{"compound": "Ni2ZrAl", "space_group": "P63/mmc", "system": "no spin", "method": "r²SCAN", "density [g/cm³]": 6.76, "cohesive energy [eV/atom]": 5.29, "states at Fermi level [per eV per atom]": 0.72}
{"compound": "zinc blende CdSe", "space_group": "#216", "system": "-2.4% axial strain along [001] at fixed cross-section", "method": "LDA", "hole mass (harmonic mean over directions) [m_e]": 0.140, "energy relative to the unstrained cell [meV/atom]": 3.551, "uniaxial stress, positive in tension [GPa]": -1.745, "experiment": "unstrained CdSe (P63mc): hole mass 0.6 m_e (density-of-states)"}
{"compound": "InP", "system": "pressurized to 2 GPa", "method": "PBE", "mean electron mass [m_e]": 0.06, "experiment": "InP (cubic, F-43m) at ambient pressure: electron mass 0.08 m_e"}
{"compound": "D03 Cu3Sb", "method": "LDA", "density of states within about 0.2 eV of the Fermi level [states/eV per atom]": 0.317, "mean Fermi velocity [10⁵ m/s]": 6.622}
{"compound": "NbOCl3·H2O", "space_group": "#11", "method": "r²SCAN", "energy of formation [eV/atom]": -1.62}
{"compound": "CaP2Br2", "space_group": "#4", "method": "r2SCAN+rVV10, averaged at 300 K", "mean hole mass [mₑ]": 0.50}
{"compound": "CuCo", "space_group": "#194", "system": "+1.6% strain applied along the [1-100] axis", "method": "MACE-MPA-0 (machine-learned potential)", "energy relative to the unstrained cell [meV/atom]": 1.776, "uniaxial stress, positive in tension [GPa]": 3.149}
{"compound": "Dy4Ra3O9", "space_group": "#143", "method": "r²SCAN", "density [g/cm³]": 8.68, "energy above competing phases [meV/atom]": 10}
{"compound": "chalcopyrite-type FeCuSe2", "method": "r²SCAN", "largest atomic moment [μB]": 3.43, "magnetisation [T]": 0.00, "lead of parallel spins over the best other order [meV per magnetic atom]": -344}
{"compound": "AlScN2", "space_group": "#156", "system": "(0001)-plane biaxial strain: -1.5%", "method": "PBEsol", "volume [Å³/atom]": 12.1}
{"compound": "PbSeO3", "space_group": "P21/m", "system": "sheet, 1 layer", "method": "rVV10", "cleavage energy [J/m2]": 0.78}
{"compound": "CaCrF4", "space_group": "I4/mcm", "method": "PBE", "computed least direct gap [eV]": 1.93}
{"compound": "SnTiO4", "space_group": "#13", "method": "r²SCAN", "density [g/cm³]": 5.79, "cohesive energy [eV/atom]": 5.80}
{"compound": "CdCs2GeI6", "space_group": "#160", "method": "r²SCAN", "density [g/cm³]": 4.69, "energy above competing phases [meV/atom]": 37, "cohesive energy [eV/atom]": 2.41}
{"compound": "CuMn2LiAs2", "space_group": "#72", "method": "r²SCAN", "net moment [μB/atom]": 0.00}
{"compound": "AlP3O9", "space_group": "Pnma", "method": "r2SCAN+rVV10", "energy of formation [eV/atom]": -2.56}